Simulation summary

| Crystal | Space group | Case | Theory | Remark | Result | lab value |
|---|---|---|---|---|---|---|
| Eu2Pt2In | C2/c, monoclinic | - | r2SCAN | - | calculated band gap with spin-orbit coupling 0.00 eV | - |
| BaInBi3 | Pmn21 | - | r2SCAN+rVV10 | - | calculated band gap with spin-orbit coupling 0.00 eV | - |
| In2Ta2NbSe6 | R32, rhombohedral | - | r2SCAN | - | calculated band gap with spin-orbit coupling 0.00 eV | - |
| Tl2Mn2ZrS4 | C2/m, monoclinic | - | r2SCAN | - | calculated band gap with spin-orbit coupling 0.00 eV | - |
| Nb2WMo2 | Cmcm, orthorhombic | - | r2SCAN | - | calculated band gap with spin-orbit coupling 0.00 eV | - |
| Sc4PtAu3 | Pmm2, orthorhombic | - | r2SCAN | - | calculated band gap with spin-orbit coupling 0.00 eV | - |
| Ga1.25Al0.75Se3 | Cc, monoclinic | random solid solution | HSE06 | - | calculated band gap with spin-orbit coupling 2.35 eV; calculated gap bowing 0.40 eV | - |
| Zn0.875Mg0.125TiO3 | R-3, rhombohedral | random solid solution | HSE06 | - | calculated band gap with spin-orbit coupling 4.80 eV; calculated least direct gap 4.85 eV; calculated gap bowing 0.42 eV | - |
| La4SnS3 | I4/mmm, tetragonal | - | HSE06 | - | calculated band gap with spin-orbit coupling 0.00 eV | - |
| Ni4Sb | I4/m, tetragonal | - | r2SCAN | - | calculated band gap with spin-orbit coupling 0.00 eV | - |
| RbTaW4S10 | Amm2 | - | HSE06 | - | calculated band gap with spin-orbit coupling 1.91 eV | - |
| Mo3Te2S4 | P3m1 | - | HSE06 | - | calculated band gap with spin-orbit coupling 0.00 eV | - |
| Ti4GaSnN2 | P-6m2 | - | r2SCAN | - | calculated band gap with spin-orbit coupling 0.00 eV | - |
| Ta2Pd6Pt | C2/m, monoclinic | - | r2SCAN | - | calculated band gap with spin-orbit coupling 0.00 eV | - |
| YIr2Sn2 | P4/nmm | - | r2SCAN | - | calculated band gap with spin-orbit coupling 0.00 eV | - |
| Y2Hf5Ir3 | Cmc2_1, orthorhombic | - | r2SCAN | - | calculated band gap with spin-orbit coupling 0.00 eV | - |
| Zr4Ir3 | R-3m, rhombohedral | - | r2SCAN | - | calculated band gap with spin-orbit coupling 0.00 eV | - |
| Sr2LaIr | Amm2, orthorhombic | - | r2SCAN+rVV10 | - | calculated band gap with spin-orbit coupling 0.00 eV | - |
| La8GeTe4S3 | R-3m, rhombohedral | - | HSE06 | - | calculated band gap with spin-orbit coupling 0.00 eV | - |
| Al2S3 | I41/amd | - | HSE06 | - | calculated band gap with spin-orbit coupling 2.59 eV | Al2S3 (wurtzite): band gap 4.1 eV (298 K) |
| Cm2MoN4 | Fddd, orthorhombic | - | r2SCAN | - | calculated band gap with spin-orbit coupling 1.00 eV | - |
| SrHf0.75Zr0.25O3 | I4/mcm, tetragonal | random solid solution | HSE06 | The cell didn't keep the structure that is given, since the atoms of one kind of site moved 0.34 Å together, so its values are those of a distorted form | calculated band gap with spin-orbit coupling 5.52 eV; calculated least direct gap 5.80 eV | - |
| K6PtF12 | R-3, rhombohedral | - | r2SCAN | - | calculated band gap with spin-orbit coupling 0.00 eV | - |
| WNiP2 | P63/mmc | - | HSE06 | - | calculated band gap with spin-orbit coupling 0.00 eV | - |